Computed values

When ordered PtTe1.5Se0.5 (C2/m) is calculated with r2SCAN+rVV10, the formation energy from the elements is -0.4 eV atom⁻¹.
We ran r2SCAN shifted to the HSE06 gap on BaCr2H6 (barium chromium hydride) (Cmmm) and found that its theoretical absorption threshold measured from the band-gap energy is 0.65 eV, its direct optical absorption onset E_onset at 10 μm⁻¹ is 1.65 eV, its coefficient of direct absorption for 589 nm light is 24 per μm and its η_max of an ideal 0.5 μm thick solar cell (direct transitions only) is 15.2 %.
We ran r2SCAN+U on In2NpCl6 (indium neptunium chloride) (P4_2/mnm) and found that its mean In Bader volume is 32.1 Å³, its mean Np Bader volume is 18.6 Å³ and its mean Cl Bader volume is 35.5 Å³.
We ran r2SCAN on low-pressure magnesium boron nitride (-1.5% uniaxial strain along [1-100]) and found that its E(ε) − E(0) is 0.995 meV per atom and its uniaxial stress (+ tensile, − compressive) is -1.681 GPa.
When CdThMo3O12 (cadmium thorium molybdenum oxide) (P6_3/m) (at 300 K) is calculated with r2SCAN, the CV/V is 2.01 MJ/(m³ K).
We ran OFR2 on MnAu2Ga (Fm-3m) and found that its formation energy from the elements is -0.1 eV atom⁻¹.
When C15 ZrMo2 is calculated with r2SCAN, the Zr 4d orbital occupancy per atom is 2.9, the DOS-weighted average of E − EF over occupied Zr 4d states is -1.68 eV, the Mo 4d orbital occupancy per atom is 5.2 and the DOS-weighted average of E − EF over occupied Mo 4d states is -2.25 eV.
We ran r2SCAN+rVV10 on the (010) surface of Hg3CdTe4 (Pmn21) (ending in Hg2Te2 over HgCdTe2) and found that its directionally averaged tensile surface stress is 0.3 N/m.
We ran HSE06 on Te2O2I7Br (P1) and found that its theoretical lowest direct band-gap energy E_dir is 2.151 eV.
When Sc3SiN (P4/mbm) is calculated with r2SCAN, the B0 is 123 GPa.
We ran r2SCAN on ErBi2O4I (P4/mmm) (at 300 K) and found that its lattice thermal conductivity is 5.3 W m⁻¹ K⁻¹, its phonon thermal conductivity of the isotopically pure crystal is 5.3 W m⁻¹ K⁻¹, its phonon thermal conductivity for a grain size of 100 nm is 4.0 W m⁻¹ K⁻¹, its lattice thermal diffusivity is 2.7 mm²/s, its CV/V is 1.95 MJ/(m³ K) and its heat-capacity-weighted anharmonic linewidth (% of frequency) is 3.2.
When BiCrTiO6 (bismuth chromium titanium oxide) (P4_2nm) (at 300 K) is calculated with r2SCAN+U, the lattice thermal conductivity is 9.8 W m⁻¹ K⁻¹, the phonon thermal conductivity of the isotopically pure crystal is 9.9 W m⁻¹ K⁻¹, the phonon thermal conductivity for a grain size of 100 nm is 5.8 W m⁻¹ K⁻¹, the lattice thermal diffusivity is 3.6 mm²/s, the CV/V is 2.76 MJ/(m³ K) and the heat-capacity-weighted anharmonic linewidth (% of frequency) is 1.6.
We ran optB86b-vdW on InGaAl2N4 (I-4) (+1.5% biaxial strain in the (001) plane) and found that its theoretical band gap is 2.0 eV.
When Zr2Cu5Zn12 (R-3m) is calculated with r2SCAN, the Zr 4d orbital occupancy per atom is 3.7, the DOS-weighted average of E − EF over occupied Zr 4d states is -1.78 eV, the Cu 3d orbital occupancy per atom is 9.8, the DOS-weighted average of E − EF over occupied Cu 3d states is -3.29 eV, the Zn 3d orbital occupancy per atom is 10 and the DOS-weighted average of E − EF over occupied Zn 3d states is -7.67 eV.
We ran r2SCAN on the La3Ni2B2N3(112) surface (I4/mmm) (no spin) and found that its E_vac − EF is 2.3 eV.
When Zr4Cr3C2N5 (R3m) is calculated with LDA, the net magnetization is 0.5 μ_B/atom.